First-principles data

r2SCAN+U+rVV10 run on CrBr2 in C2/m finished: linear pressure coefficient of Eg = -120 meV/GPa, calculated slope of Eg versus the natural logarithm of volume = 2.07 eV, calculated direct-gap volume deformation potential aV = 2.07 eV, slope of ln(magnetic moment) vs. ln(volume) = 0.07, bulk modulus = 17.3 GPa
r2SCAN run on La₃Zn₃Ge₂SbO₁₄ in P321, #150 finished: linear pressure coefficient of Eg = 12.5 meV/GPa, calculated slope of Eg versus the natural logarithm of volume = -1.45 eV, calculated direct-gap volume deformation potential aV = -1.03 eV, bulk modulus = 117 GPa